Calculated properties

r2SCAN meta-GGA predicts that Ag4 Au5 Pd4 in I4/m has a total DOS at the Fermi energy calculated with SOC of 0.30 per eV per atom. r2SCAN meta-GGA predicts that Cu1 Fe2 Ni1 Pt4 in P4mm has a total DOS at the Fermi energy calculated with SOC of 0.69 per eV per atom and an E_coh (SOC) of 5.02 eV per atom. r2SCAN meta-GGA gives VRhPt4 in Cmc21 a total DOS at the Fermi energy calculated with SOC of 0.84 per eV per atom and an E_coh (SOC) of 5.45 eV per atom. r2SCAN+rVV10 predicts that La2 Sb1 Te1 in Pmmn has a total DOS at the Fermi energy calculated with SOC of 0.45 per eV per atom. r2SCAN meta-GGA gives GdPu2H8 in Immm a total DOS at the Fermi energy calculated with SOC of 0.41 per eV per atom. r2SCAN meta-GGA gives Mo3 Ta2 V3 in Immm a total DOS at the Fermi energy calculated with SOC of 0.93 per eV per atom. r2SCAN meta-GGA gives O4 Pt1 Rb4 in I4/m a total DOS at the Fermi energy calculated with SOC of 0.46 per eV per atom and an E_coh (SOC) of 3.39 eV per atom. r2SCAN meta-GGA predicts that Ba1 Mg1 Sn1 in P63/mmc has a total DOS at the Fermi energy calculated with SOC of 0.018 per eV per atom.